intermetallic RbAu5 in P6/mmm by r2SCAN+rVV10 => width of the energy window where the principal components of Re ε differ in sign 0.33 eV, C* value in CIELAB colour space 8, CIELAB lightness 77, redness (a*) -6, yellowness (b*) 5, minimum ħω_p over polarizations 4.76 eV
B2PSb in R3m, (0001) in-plane biaxial strain of +1% by rev-vdW-DF2 => softest optical mode frequency at q = 0 (negative if unstable) 149.7 cm^-1
PdBeSi3 in P3m1 by a learned potential, harmonic, on a structure that the potential relaxed and DFT didn't => frequency of the softest zone-centre optic mode with a machine-learning interatomic potential (negative when imaginary) 49 cm^-1, maximum phonon frequency at Γ from a machine-learned interatomic potential (no NAC) 539 cm^-1, minimum phonon frequency over cell-doubling q-points with a machine-learned interatomic potential (negative values denote imaginary frequencies) -23 cm^-1, frequency of the most unstable phonon mode with a machine-learned interatomic potential (negative, or 0 if all modes are stable) -23 cm^-1, maximum phonon frequency (machine-learning potential) 552 cm^-1
TlCaI3 (thallium calcium iodide) in Pnma by r2SCAN+rVV10 => ρ 5.36 g/cm3, energy above the convex hull of competing phases 6 meV atom⁻¹, cohesive energy per atom 3.19 eV atom⁻¹
B2AsSb in P-4m2, (001) in-plane biaxial strain of -1.5% by GGA-PBEsol => ε⊥ (normal to the (001) plane) 0.863 %
Li2CaGeO4 in I-42m by HSE => computed direct gap Eg^dir 6.22 eV
intermetallic Ta2RhAl5 in P4/mmm by GGA-PBEsol => DOS within ~0.2 eV of EF 0.570 states/eV per atom, shear modulus (VRH average) 78.79 GPa, modulus of elasticity (Hill average) 201.6 GPa, elastic tensor component C11 229.7 GPa, elastic tensor component C12 139.6 GPa, elastic tensor component C13 99.56 GPa
B1 InN, compare: structure by LDA against the same structure => total energy in the local density approximation minus that of the lower structure in the attempt's report 165 meV atom⁻¹
Rb2Zn3Te4 (rubidium zinc telluride) in C222 by r2SCAN+rVV10 (remark: without LO-TO splitting) => highest-frequency Γ mode without LO–TO splitting 193 cm^-1
HfMoN2 (hafnium molybdenum nitride) in P-6m2 by r²SCAN => DOS within ~0.2 eV of EF 0.218 states/eV per atom, mean Fermi speed 2.275 10⁵ m/s, Drude ħω_p (rms average over x, y and z) 1.548 eV, ab-plane unscreened plasma frequency 1.788 eV, ωp ∥ c 0.891 eV, direction-averaged ρλ 46.59 10⁻¹⁶ Ω m²
ordered K0.5Li0.5TaO3 in R3, neutral missing O atom (V_O) (3-fold site), 30-atom supercell, referenced to the pure elements by GGA-PBEsol => formation energy 6.03 eV
Mg2InSbO6 in R3 by G0W0 with spin-orbit coupling => computed bandgap 4.79 eV